Calculated properties

In1 Mg2 Y3 (P4/mmm), same cell size and shape as Y3Ag2In
functional: r2SCAN
intrinsic resistivity at 300 K: 49.7 uOhm cm

CsCl-type ScIr
functional: r2SCAN
intrinsic resistivity at 300 K: 3.2 uOhm cm

La2PtAuAl6 (P4mm)
functional: r2SCAN
intrinsic resistivity at 300 K: 26.0 uOhm cm

TiNiP (Pnma)
functional: r2SCAN
intrinsic resistivity at 300 K: 86.0 uOhm cm

Ag1 Hf1 Sc4 (P4/mmm)
functional: PBEsol
intrinsic resistivity at 300 K: 91.7 uOhm cm

Ba1 Cu9 Zn4 (I4/mcm)
functional: r2SCAN
intrinsic resistivity at 300 K: 14.0 uOhm cm

MnP-type MoAs (Pnma)
functional: r2SCAN
intrinsic resistivity at 300 K: 57.0 uOhm cm

Cu2 In1 Zr1 (Fm-3m)
functional: r2SCAN
intrinsic resistivity at 300 K: 15.0 uOhm cm

Sc2AsS (R-3m)
functional: r2SCAN
intrinsic resistivity at 300 K: 19.0 uOhm cm

Pt
functional: PBEsol + spin-orbit coupling
intrinsic resistivity at 300 K: 9.6 uOhm cm
lab value: resistivity = 11 μΩ cm (fcc, 293 K)

Cu1 Pt1 Zn2 (Cmmm)
functional: PBEsol
intrinsic resistivity at 300 K: 7.3 uOhm cm

N2 Si1 Ti4 (Cmcm)
functional: r2SCAN
intrinsic resistivity at 300 K: 48.0 uOhm cm

Cl1 La2 N1 (R-3m)
functional: PBEsol
intrinsic resistivity at 300 K: 22.0 uOhm cm

Cd1 Ru2 Y3 (P4/mmm), same cell size and shape as Y3Ru2In
functional: r2SCAN
intrinsic resistivity at 300 K: 15.5 uOhm cm

Ag1 Li2 Pb1 (F-43m)
functional: PBEsol + spin-orbit coupling
intrinsic resistivity at 300 K: 16.0 uOhm cm

Nb2 Si6 W1 (C222)
functional: r2SCAN
intrinsic resistivity at 300 K: 44.3 uOhm cm

Pd1 Si1 Te1 (F-43m)
functional: PBEsol
intrinsic resistivity at 300 K: 44.9 uOhm cm

Au2 La1 Si2 (I4/mmm)
functional: PBEsol + spin-orbit coupling
intrinsic resistivity at 300 K: 18.0 uOhm cm

Al1 C4 Ti8 (I4/m)
functional: r2SCAN
intrinsic resistivity at 300 K: 52.0 uOhm cm

Ag1 Li2 Y3 (P4/mmm)
functional: PBEsol
intrinsic resistivity at 300 K: 33.9 uOhm cm

Al4 Ti1 (I4/m)
functional: PBEsol
intrinsic resistivity at 300 K: 32.7 uOhm cm

Pd1 Rh2 Zn3 Zr3 (P-62m)
functional: r2SCAN
intrinsic resistivity at 300 K: 68.0 uOhm cm

Ca3 Ga2 Pd2 (Pbcm)
functional: PBEsol
intrinsic resistivity at 300 K: 62.0 uOhm cm

Nb2 Ta1 (Cmmm)
functional: r2SCAN
intrinsic resistivity at 300 K: 22.8 uOhm cm

WPtCu (P-6m2)
functional: PBEsol
remark: doubtful: the k-mesh, or the interpolation on it, may be too coarse
intrinsic resistivity at 300 K: 15.3 uOhm cm

Ag4 Al5 Cu1 (P-6m2)
functional: r2SCAN
intrinsic resistivity at 300 K: 9.3 uOhm cm

Nb3 Te1 (Pm-3n)
functional: PBEsol + spin-orbit coupling
intrinsic resistivity at 300 K: 32.0 uOhm cm

W2NbSb (P42/mmc), on the lattice of Ta2NbSb
functional: r2SCAN
intrinsic resistivity at 300 K: 31.5 uOhm cm

Cu4 La1 Rh2 (I4/mmm)
functional: r2SCAN
intrinsic resistivity at 300 K: 42.9 uOhm cm

Ru2Ir (P63/mmc)
functional: PBEsol
intrinsic resistivity at 300 K: 7.1 uOhm cm

In1 Lu1 O1 Y2 (P4/mmm)
functional: r2SCAN
intrinsic resistivity at 300 K: 42.3 uOhm cm

Cu1 Ni1 Zn2 (P4/mmm)
functional: r2SCAN
intrinsic resistivity at 300 K: 5.1 uOhm cm